With r²SCAN, we obtain for VFe₂Ir (space group P4/mmm, no. 123) a ⟨q_Bader⟩(V) of 1.09 e, a ⟨q_Bader⟩(Fe) of 0.16 e and a ⟨q_Bader⟩(Ir) of -1.42 e.
With r²SCAN+rVV10, we obtain for the (11-24) surface of B82-Zr2Al (space group P63/mmc) a WF of 3.8 eV.
Calculations on Sr₂Pd₂Sb₃ (space group Cmcm, no. 63) with r²SCAN+rVV10 yield an average volume per atom of 26 Å^3/atom.
Calculations on tantalum tetratelluride (space group P4/ncc, no. 130) with r²SCAN+rVV10 yield a ⟨q_Bader⟩(Ta) of 1.29 e and a ⟨q_Bader⟩(Te) of -0.32 e.
Calculations on Tl₂AgMoCl₆ (space group R-3m, no. 166) with r²SCAN+U+rVV10 yield a zz component of the Ag electric-field-gradient tensor in its principal axis system of -0.81 ×10²¹ V/m² and an Ag-site field-gradient asymmetry parameter of 0.03.
Calculations on Ca₂SnSe₄ (space group Pnma, no. 62) with r²SCAN+rVV10 yield a C11 of 47.1 GPa, a C12 of 28.5 GPa, a C13 of 26.5 GPa, a C22 of 52.4 GPa, a C23 of 28.0 GPa and a C33 of 78.0 GPa.
Calculations on the monoclinic BiO₂(100)/trigonal Si₃N₄(10-10) heterointerface with r²SCAN+rVV10 with HSE06 band edges yield a VBM of BiO₂ relative to Si₃N₄ of -1.19 eV and a CBM of BiO₂ relative to Si₃N₄ of -5.03 eV.
With r²SCAN with HSE06 band edges, we obtain for Mo on Mg's site in MgMoO4·H2O (space group P-1) an unpaired electron number in the q = +3 state of 1, an unpaired electron number in the q = +2 state of 2 and an unpaired electron number in the q = +1 state of 3.
Calculations on NaTbSe2 (space group R-3m) with r²SCAN+rVV10 shifted to the HSE06 gap yield a refractive index at 589 nm (E ⊥ c) of 2.57 and an index of refraction for c-polarized light (589 nm) of 2.40.
With r²SCAN, we obtain for Th₄PdPt₃ (space group Pmm2, no. 25) an interband ε2 at 3 eV of 9.8 and an interband ε2 at 5 eV of 10.
Calculations on BiPoI (space group P3m1) with HSE06 yield a calculated band gap of 1.1 eV.
Calculations on Mg4Ru (space group I4/m) with r²SCAN yield a magnitude of the Ru quadrupole coupling constant of 52.9 MHz and a position of the highest-frequency peak in the ruthenium NQR spectrum of 15.9 MHz.
With r²SCAN, we obtain for LaIn3 (space group Pm-3m) a La 5d orbital occupancy per atom of 2.5, an occupied La 5d band center relative to the Fermi level of -2.02 eV, a La 4f orbital occupancy per atom of 0.1, an occupied La 4f band center relative to the Fermi level of -1.12 eV, an In 5s orbital occupancy per atom of 1.2 and an occupied In 5s band center relative to the Fermi level of -5.08 eV.
With r²SCAN, we obtain for La₃NiAl₃Sn₂ (space group P-62m, no. 189) a bulk resistivity times mean free path along the axis where the product is largest of 27.7 ×10⁻¹⁶ Ω m².
Calculations on AlB3N4 (space group P-4m2) with r²SCAN yield a unit cell dimension a of 2.671 Å, a cell length c of 7.766 Å, a ρ of 3.461 g/cm^3, a ⟨dNN⟩ of 1.626 Å, a shortest center-to-vertex distance in the N coordination polyhedron of 1.598 Å and a longest N–neighbour distance in the first coordination sphere of 1.606 Å.
With r²SCAN+rVV10, we obtain for CsTl₅Bi₂ (space group Immm, no. 71) an unscreened intraband plasma energy of 2.95 eV, a minimum unscreened plasma energy over polarizations of 2.88 eV, a lowest bulk plasmon energy of 9.51 eV, a solar-weighted absorptance of an optically thick sample of 46 %, a fraction of daylight transmitted by a 10-nm-thick film of 21 % and a spectral extent of optical hyperbolicity of 0.00 eV.